tetragonal AlZr2N3 in I4/mmm by revPBE (remark: doubtful: it includes the strain energy of another functional's geometry) => E_form -1.43 eV atom⁻¹
A15 Mo3Ge in Pm-3n by DFT-PBE => E_form -0.15 eV atom⁻¹; vs expt.: formation enthalpy = -21 kJ/mol, or -0.0544 eV/atom
orthorhombic HgAu2P2 in Cmcm by DFT-r2SCAN => E_form -0.20 eV atom⁻¹
VMn2B4 in Immm by DFT-r2SCAN => E_form -0.63 eV atom⁻¹
cubic PbLa3Te4 in Pm-3m by DFT-PBEsol => E_form -1.26 eV atom⁻¹
γ-copper monoiodide in F-43m by r2SCAN+rVV10 => E_form -0.17 eV atom⁻¹; vs expt.: formation enthalpy = -68.2 kJ/mol (298 K)
orthorhombic Ag4BaTe3 in Cmcm by r2SCAN+rVV10 => E_form -0.57 eV atom⁻¹
tetragonal Zn2Si3P4 in I41/amd by DFT-r2SCAN => E_form -0.30 eV atom⁻¹
tetragonal HgLi2Na6 in P4/nmm by DFT-r2SCAN => E_form -0.09 eV atom⁻¹
tetragonal CdLiKS2 in I-4m2 by DFT-r2SCAN => E_form -1.22 eV atom⁻¹
triclinic P2S8 in P1 by r2SCAN+D4 => E_form -0.07 eV atom⁻¹
ZnS in Pm-3n by r2SCANh => E_form -0.88 eV atom⁻¹; vs expt.: ZnS (β, F-43m): formation enthalpy = -203 kJ/mol